Simulation summary

r2SCAN+U gives InVO(PO4) [P-1] a G-modulus of 66.3 GPa, a Young's modulus E of 167 GPa, a negative ratio of transverse to axial strain of 0.26, a density of 4.93 g/cc, an inverse volume compressibility of 110 GPa and a universal anisotropy factor A_U of 0.59.
DFT (r2SCAN) gives ZnGaAl14 [Amm2] a G-modulus of 35.2 GPa, a Young's modulus E of 93.3 GPa, a negative ratio of transverse to axial strain of 0.33, a density of 3.34 g/cc, an inverse volume compressibility of 88.8 GPa and a universal anisotropy factor A_U of 0.07.
r2SCAN+U gives Rb2MnF5 [P4/mmm] a G-modulus of 13 GPa and a Young's modulus E of 34 GPa.
r2SCAN+rVV10 gives Ag3HfTe4 [P-43m] a G-modulus of 4.4 GPa, a Young's modulus E of 12.3 GPa, a negative ratio of transverse to axial strain of 0.39, a density of 6.65 g/cc, an inverse volume compressibility of 18.8 GPa and a universal anisotropy factor A_U of 3.0.
DFT (r2SCAN) gives MnNiIrAl [F-43m] a G-modulus of 92.3 GPa, a Young's modulus E of 240 GPa, a negative ratio of transverse to axial strain of 0.30, a density of 10.6 g/cc, an inverse volume compressibility of 200 GPa and a universal anisotropy factor A_U of 1.1.
DFT (r2SCAN) predicts that Ca2HfSnO6 [P21/c] has a G-modulus of 96 GPa and a Young's modulus E of 242 GPa.
DFT (r2SCAN) predicts that Cu4Hg8Ga3NbS16 [I-4] has a G-modulus of 22 GPa and a Young's modulus E of 60 GPa.
DFT (r2SCAN) gives Zr6TiSb2 [P-62m] a G-modulus of 51.9 GPa, a Young's modulus E of 134 GPa, a negative ratio of transverse to axial strain of 0.29, a density of 6.91 g/cc, an inverse volume compressibility of 103 GPa and a universal anisotropy factor A_U of 0.49.
r2SCAN+U+rVV10 predicts that FeC6O4Cl2·3H2O [C2/c] has a G-modulus of 11.6 GPa, a Young's modulus E of 30.2 GPa, a negative ratio of transverse to axial strain of 0.30, a density of 2.28 g/cc, an inverse volume compressibility of 22.8 GPa and a universal anisotropy factor A_U of 2.5.
DFT (r2SCAN) predicts that CaScRh2 [P4/mmm] has a G-modulus of 42.1 GPa, a Young's modulus E of 111 GPa, a negative ratio of transverse to axial strain of 0.32, a density of 6.69 g/cc, an inverse volume compressibility of 102 GPa and a universal anisotropy factor A_U of 0.06.
r2SCAN+rVV10 predicts that Ba6Te3SeS2 [C2/m] has a G-modulus of 21.6 GPa, a Young's modulus E of 54.4 GPa, a negative ratio of transverse to axial strain of 0.26, a density of 4.89 g/cc, an inverse volume compressibility of 37.6 GPa and a universal anisotropy factor A_U of 1.2.
DFT (r2SCAN) predicts that AgCuF4 [P21/c] has a G-modulus of 20.6 GPa, a Young's modulus E of 54.4 GPa, a negative ratio of transverse to axial strain of 0.32, a density of 5.26 g/cc, an inverse volume compressibility of 39.3 GPa and a universal anisotropy factor A_U of 6.1.
DFT (r2SCAN) predicts that Cr2AsP [Pmmn] has a G-modulus of 66.1 GPa, a Young's modulus E of 164 GPa, a negative ratio of transverse to axial strain of 0.24, a density of 5.59 g/cc, an inverse volume compressibility of 105 GPa and a universal anisotropy factor A_U of 1.0.
DFT (r2SCAN) predicts that PtCu2Zn4 [I4/mmm] has a G-modulus of 51.1 GPa, a Young's modulus E of 136 GPa, a negative ratio of transverse to axial strain of 0.33, a density of 9.54 g/cc, an inverse volume compressibility of 131 GPa and a universal anisotropy factor A_U of 1.2.
DFT (r2SCAN) predicts that Zr4CNS2 [P-3m1] has a G-modulus of 107 GPa, a Young's modulus E of 266 GPa, a negative ratio of transverse to axial strain of 0.25, a density of 6.19 g/cc, an inverse volume compressibility of 174 GPa and a universal anisotropy factor A_U of 0.16.
As measured, PbSc2S4 (orthorhombic) has a density of 4.711 g/cm³ (X-ray density). DFT (r2SCAN) gives PbSc2S4 [Pnma] a G-modulus of 37.2 GPa, a Young's modulus E of 95.6 GPa, a negative ratio of transverse to axial strain of 0.29, a density of 4.65 g/cc, an inverse volume compressibility of 73.2 GPa and a universal anisotropy factor A_U of 0.20.
DFT (r2SCAN) gives TiNbCAs [P63mc] a G-modulus of 135 GPa, a Young's modulus E of 330 GPa, a negative ratio of transverse to axial strain of 0.22, a density of 6.86 g/cc, an inverse volume compressibility of 199 GPa and a universal anisotropy factor A_U of 0.26.
DFT (r2SCAN) predicts that Ac4Pt3Te [P63/mmc] has a G-modulus of 29 GPa and a Young's modulus E of 75 GPa.
DFT (r2SCAN) predicts that NbNi2B2 [Cmc21] has a G-modulus of 151 GPa, a Young's modulus E of 383 GPa, a negative ratio of transverse to axial strain of 0.27, a density of 7.92 g/cc, an inverse volume compressibility of 280 GPa and a universal anisotropy factor A_U of 0.28.
DFT (r2SCAN) predicts that Nb4AlB [P4/mcc] has a G-modulus of 108 GPa, a Young's modulus E of 273 GPa, a negative ratio of transverse to axial strain of 0.26, a density of 7.29 g/cc, an inverse volume compressibility of 189 GPa and a universal anisotropy factor A_U of 0.38.
DFT (r2SCAN) predicts that Ta4Ni2N [Fd-3m] has a G-modulus of 127 GPa and a Young's modulus E of 328 GPa.
r2SCAN+rVV10 gives WMo3Te4Se4 [P3m1] a G-modulus of 33.2 GPa, a Young's modulus E of 80.1 GPa, a negative ratio of transverse to axial strain of 0.21, a density of 7.80 g/cc, an inverse volume compressibility of 36.7 GPa and a universal anisotropy factor A_U of 2.9.
DFT (r2SCAN) predicts that Ti4C3O [Cmmm] has a G-modulus of 189 GPa, a Young's modulus E of 455 GPa, a negative ratio of transverse to axial strain of 0.21, a density of 5.05 g/cc, an inverse volume compressibility of 257 GPa and a universal anisotropy factor A_U of 0.01.
DFT (r2SCAN) predicts that La2PdCu4Ge3 [P-4m2] has a G-modulus of 38.7 GPa, a Young's modulus E of 103 GPa, a negative ratio of transverse to axial strain of 0.34, a density of 7.88 g/cc, an inverse volume compressibility of 106 GPa and a universal anisotropy factor A_U of 0.26.
DFT (r2SCAN) predicts that GaAl6Sb7 [P63] has a G-modulus of 32 GPa and a Young's modulus E of 81 GPa.
DFT (r2SCAN) predicts that HfPdPt6 [P4/mmm] has a G-modulus of 88.5 GPa, a Young's modulus E of 237 GPa, a negative ratio of transverse to axial strain of 0.34, a density of 19.3 g/cc, an inverse volume compressibility of 248 GPa and a universal anisotropy factor A_U of 0.34.
DFT (r2SCAN) gives ZnZr6N3 [P21/m] a G-modulus of 83 GPa and a Young's modulus E of 210 GPa.
r2SCAN+U predicts that Ag2NiPdF6 [P-1] has a G-modulus of 13.6 GPa, a Young's modulus E of 37.7 GPa, a negative ratio of transverse to axial strain of 0.39, a density of 6.13 g/cc, an inverse volume compressibility of 51.7 GPa and a universal anisotropy factor A_U of 2.2.
DFT (r2SCAN) predicts that ZrNi4Zn [F-43m] has a G-modulus of 77.7 GPa, a Young's modulus E of 205 GPa, a negative ratio of transverse to axial strain of 0.32, a density of 8.60 g/cc, an inverse volume compressibility of 188 GPa and a universal anisotropy factor A_U of 0.21.
r2SCAN+U predicts that MnAsO4 [P21/c] has a G-modulus of 46.0 GPa, a Young's modulus E of 114 GPa, a negative ratio of transverse to axial strain of 0.24, a density of 4.46 g/cc, an inverse volume compressibility of 62.8 GPa and a universal anisotropy factor A_U of 0.99.
DFT (r2SCAN) gives Cs4VSe4 [I41/acd] a G-modulus of 8 GPa and a Young's modulus E of 22 GPa.
DFT (r2SCAN) predicts that TiTaAu [P4/nmm] has a G-modulus of 64.0 GPa, a Young's modulus E of 170 GPa, a negative ratio of transverse to axial strain of 0.33, a density of 13.7 g/cc, an inverse volume compressibility of 169 GPa and a universal anisotropy factor A_U of 0.61.